Crystal & Space group & System & Method & Remark & Result \\
\hline
La4Ti3O12 & R-3, no. 148 & - & HSE06 & - & formation enthalpy -3.5 eV/atom \\
MgBe2As2 & P-3m1 & - & r²SCAN & - & mean polar LO phonon energy 41 meV \\
NbPdPtAl & P4mm, no. 99 & - & r²SCAN & - & color coordinate L* 76; a* 3; b* value 7; C*ab 8 \\
BaSr2Al9 & R-3m & - & r²SCAN & - & mean imaginary part of the interband dielectric function from 800 to 2500 nm 58 \\
(100)-oriented Sr6Y2Al4O15 surface & C2, no. 5 & top layer Sr, then O, from the bulk band edges & r²SCAN & - & surface electron affinity -1.9 eV \\
Li5Mn3O8 & P1, no. 1 & - & r2SCAN+U & - & distance to the convex hull 30 meV/atom; mass per unit volume 4.00 g/cm³ \\
VAl & Cmmm, no. 65 & - & r²SCAN & - & volume-normalized absorption cross section of a small nanosphere in water (400–700 nm) 11 μm²/μm³; volume-normalized absorption cross section of a small nanosphere in water (700–1350 nm) 3.8 μm²/μm³ \\
SrPt8P2 & C2/m, no. 12 & - & r²SCAN & - & unscreened plasma frequency 3.78 eV; vF,rms 4.68 ×10⁵ m/s; ρ·λ 17.4 ×10⁻¹⁶ Ω m²; lowest Drude plasma frequency 2.94 eV; maximum plasma frequency 4.24 eV; product of bulk resistivity and mean free path (ρ0λ) along the optimal axis 13.9 ×10⁻¹⁶ Ω m² \\
Ba2SrB2S6 & C2/m, no. 12 & - & r2SCAN+rVV10 & without LO-TO splitting & highest optical phonon frequency at Γ 844 cm-1 \\
Ba2ScBiO6 & R-3 & - & mBEEF & - & formation enthalpy -2.7 eV/atom \\
NaTi2O4(OH) bilayer & - & - & r2SCAN+rVV10 & - & work of separation 0.484 J m⁻²; tangential stiffness 22.1 GPa/nm; van der Waals gap (nucleus to nucleus) 1.459 Å \\
MgRh2Ga4 & P4_2/mnm, no. 136 & - & r²SCAN & - & volume-normalized absorption cross section of a small nanosphere in water (400–700 nm) 11 μm²/μm³; volume-normalized absorption cross section of a small nanosphere in water (700–1350 nm) 6.5 μm²/μm³ \\
Tl2SrTe2 & R-3m, no. 166 & - & r2SCAN+rVV10 & - & average atomic basin volume of thallium from Bader analysis 31.7 Å^3; average atomic basin volume of strontium from Bader analysis 20.9 Å^3; average atomic basin volume of tellurium from Bader analysis 47.9 Å^3 \\
(100)-oriented YMg4Pd surface & Pmma, no. 51 & - & r²SCAN & - & E_vac − EF 3.3 eV \\
LaPdAl & Pnma, no. 62 & - & r²SCAN & - & unscreened intraband plasma energy 2.46 eV; minimum Drude plasma frequency over polarization directions 2.00 eV; lowest plasmon energy ħω_pl 12.76 eV; localised surface plasmon Q factor (−ε1/ε2) for 633 nm light 0.10; αs (opaque sample) 41 %; visible light transmittance of a 10 nm film 24 % \\
Nb2MoAl & Ama2, no. 40 & - & r2SCAN+SOC & - & cell volume per atom 17 Å^3/atom \\
Na2ZnB6O11 & C2/c, no. 15 & - & r²SCAN & - & u_rms(B) along a at 298 K 0.103 Å; root-mean-square displacement of boron atoms along b at 298 K 0.097 Å; rms thermal displacement of B atoms parallel to c at 298 K 0.085 Å; u_rms(O) along a at 298 K 0.131 Å; root-mean-square displacement of oxygen atoms along b at 298 K 0.114 Å; rms thermal displacement of O atoms parallel to c at 298 K 0.091 Å \\
Ag2ZnIn2S5 & Cm & - & r2SCAN+SOC & The undoped crystal's own electrons and holes change the coefficient by 10 μV/K or more up to 10¹⁸ per cm³ at 600 K and up to 10¹⁹ at 900 K, and the second set's often at heavier doping and lower temperature too. Those values, of which some even have their sign reversed, hang on the gap, and on giving electrons and holes the same relaxation time. r2SCAN usually makes a gap too narrow. HSE06 gives these bands a gap of 1.25 eV & intrinsic Seebeck coefficient along the direction of highest electrical conductivity at 600 K -125 uV/K; intrinsic Seebeck coefficient along the direction of highest electrical conductivity at 900 K -81 uV/K; thermopower S at 600 K (undoped, direction of second-highest electrical conductivity) -484 uV/K; thermopower S at 900 K (undoped, direction of second-highest electrical conductivity) -355 uV/K; Seebeck coefficient α without doping (third most conductive axis, T = 600 K) -525 uV/K; Seebeck coefficient α without doping (third most conductive axis, T = 900 K) -377 uV/K \\
cubic Co2MnSi(110)/SiC(110) [F-43m] stack & - & - & r2SCAN+rVV10 & this method failed a lab check: work of separation & work of separation 2.89 J m⁻² \\
Ta2Ag9Ni & I4/mmm, no. 139 & I4/mmm atomic arrangement with 56% mixed pairs & HSE06 & doubtful: it includes the strain energy of another functional's geometry & formation enthalpy 0.4 eV/atom \\
Ag3I2F & Cmcm & - & r2SCAN+rVV10 & - & formation enthalpy -0.6 eV/atom \\
(110)-oriented Ca3Ni4Ga4 surface & I-43m, no. 217 & top layer a half layer of Ca, then Ga & r²SCAN & - & surface energy γ 1.3 J m⁻² \\
4H-AlN & - & silicon-on-nitrogen substitution (SiN), lattice site 2a (0 0 0.31), growth environment most favourable for its incorporation & r2SCAN with HSE06 band edges & further charges may be stable & energy of formation for net charge +3 with the electron chemical potential at the VBM 0.46 eV; energy of formation for net charge +2 with the electron chemical potential at the VBM 1.81 eV; energy of formation for net charge +1 with the electron chemical potential at the VBM 3.85 eV; energy of formation for net charge 0 with the electron chemical potential at the VBM 5.90 eV; energy of formation for net charge -1 with the electron chemical potential at the VBM 9.06 eV \\
InAlAs2 & R3m, no. 160 & magnesium-on-indium substitution (MgIn) & HSE06 & - & trap level Et − Ev (0/-1) 0.04 eV; trap depth Ec − Et (0/-1) 1.34 eV \\
Cr2ZrO8 & P-3m1, no. 164 & free holes & HSE06+SOC & - & (S²σ/τ)_max at room temperature 27 ×10¹⁰ W/(m K² s); (S²σ/τ)_max at T = 600 K 35 ×10¹⁰ W/(m K² s); (S²σ/τ)_max at T = 900 K 37 ×10¹⁰ W/(m K² s) \\
ScHf5Zr3 & P6_3/mcm, no. 193 & - & r²SCAN & - & reflectivity (450 nm) 56 %; reflectivity (550 nm) 53 %; reflectivity (633 nm) 52 %; reflectivity (650 nm) 53 % \\
NbW3 & P4/mmm, no. 123 & - & r²SCAN & - & interband ε2 at 0.5 eV 22; interband ε2 at 0.75 eV 28; interband ε2 at 1 eV 32; interband ε2 at 1.25 eV 32; interband ε2 at 1.5 eV 30; interband ε2 at 2 eV 23 \\
(100)-oriented rock-salt CeN surface & - & - & LDA & - & E_vac − EF 2.0 eV \\
Cu3In & P63/mmc & - & G0W0@r2SCAN & - & τe at 2 eV (G₀W₀) 13.7 fs; inelastic mean free path (IMFP) of 2 eV electrons from G₀W₀ 15.7 nm; inelastic mean free path (IMFP) of 5 eV electrons from G₀W₀ 4.2 nm; hot-hole lifetime at 2 eV (G0W0) 19.4 fs; inelastic mean free path (IMFP) of 2 eV holes from G₀W₀ 3.2 nm \\
cubic GaSb & - & tantalum-on-gallium substitution (TaGa), Ta doping level: 6.25% & r²SCAN & - & net spin magnetic moment per cell 2 μ_B; largest local spin magnetic moment μ_spin 1.214 μ_B \\
P in place of Si at the interface of SiO2 on Si(001), model with a dimer & - & 1.69×10¹⁴ per cm² & r²SCAN & energies inside the oxide are probably several eV too high; an idealized interface; this method failed its lab check & energy with respect to the main interfacial site when replacing Si in the silicon interior 0.27 eV; energy for Si-site substitution in the sixth atomic plane of Si with respect to the main interfacial site 0.28 eV; energy for Si-site substitution in the third atomic layer of Si with respect to the main interfacial site 0.22 eV; energy difference ΔE (substitutional site in the 2nd Si atomic plane minus main interfacial site) 0.00 eV; site energy w.r.t. the main interface site (substitutional, 1st Si atomic layer) 1.16 eV; ΔE (substituting for Si in bulk SiO2, relative to the main interface site) 4.94 eV \\
Sr16V8O31 & P1, no. 1 & - & r2SCAN+U & - & K0 124 GPa \\